Simulation summary

formula	space group	functional	result
Mg1 O1 Zr3	Pm-3m, no. 221	r2SCAN+rVV10	unit cell volume (Z = 1) 90.88 Å³
Ge1 Ta2	I4/mmm, no. 139	PET-OMat-S (machine-learned potential)	unit cell volume 103.8 Å³; number of formula units Z 2
As1 Ir1 Mg1	C2/m, no. 12	r2SCAN+rVV10	unit cell volume (Z = 4) 207.0 Å³
B2 N1 Sb1	R3m, no. 160	PW91	unit cell volume (hexagonal axes) 150.1 Å³; number of formula units Z 3